Co-Ru compound CoRu6 in No. 166; DFT (PBEsol) (remark: another spin order may be lower); net moment per formula unit 1.21 μB
lithium metaarsenite (LiAsO2) in No. 4; r2SCAN meta-GGA; net magnetic moment per formula unit 0.00 μB
lithium cerium zirconium selenide Li3Ce2ZrSe6 in No. 12; r2SCAN meta-GGA; total magnetic moment per formula unit 0.00 μB
copper aluminum oxide Cu7Al2O10 in No. 12; DFT (PBEsol) (remark: the magnetic order is undecided); total spin moment 0.75 μB/formula unit
Ti-V-Mo compound Ti2V2Mo5 in No. 1; r2SCAN meta-GGA; magnetic moment 0.00 μB/formula unit
CuAlI4 in I-4; r2SCAN+rVV10; magnetic moment 0.00 μB/formula unit
Cu-Ga compound Cu3Ga in No. 194; revTPSS; total magnetic moment per formula unit 0.00 μB
cobalt cadmium oxide CoCd5O6 in No. 156; DFT (PBE) (remark: another spin order may be lower); net moment 3.13 μB/formula unit
Cd2TeSe in No. 160; r2SCAN+rVV10; total spin moment per formula unit 0.00 μB
Cs2FeGeTe4 in No. 5; r2SCAN meta-GGA; net moment 4.0 μB per formula unit
anti-bixbyite zinc nitride; HSE06 hybrid DFT; magnetic moment 0.00 μB per formula unit
Sr-Ag-Bi compound SrAg5Bi3 in No. 62; r2SCAN meta-GGA; net magnetic moment per formula unit 0.00 μB
HoFe3BC in No. 194; DFT (PBEsol) (remark: another spin order may be lower); magnetic moment 6.21 μB/formula unit
mercury cadmium oxide Hg2Cd3O5 in No. 63; r2SCAN meta-GGA; net moment per formula unit 0.00 μB
V2FeB2 in Pmc21; DFT (PBE); magnetic moment 0.00 μB per formula unit
Sc3Se4 in C2/m; r2SCAN meta-GGA; total magnetic moment 0.00 μB per formula unit
MnCr2Se4 in P-1; PBEsol+SOC; magnetic moment 0.00 μB/formula unit
Sr3W2O8F2 in No. 2; r2SCAN meta-GGA; net moment per formula unit 0.00 μB
Ba6Ni2S7O in No. 5; r2SCAN meta-GGA (remark: another spin order may be lower); magnetic moment 2.00 μB/formula unit
Fe6Al2PN in C2/m; r2SCAN meta-GGA (remark: another spin order may be lower); magnetic moment per formula unit 13.95 μB
nickel bismuth arsenide Ni13Bi3As12 in No. 166; r2SCAN meta-GGA; net magnetic moment 0.00 μB per formula unit
alpha-manganese(II) sulfide; HSE06 hybrid DFT (remark: other calculations of this phase find no net moment); magnetic moment 5.00 μB per formula unit
NaCa3MnMo3O16 in No. 81; r2SCAN+rVV10; net moment 0.00 μB/formula unit
magnesium scandium oxide MgSc2O4 in No. 227; DFT (PBE); total spin moment 0.00 μB per formula unit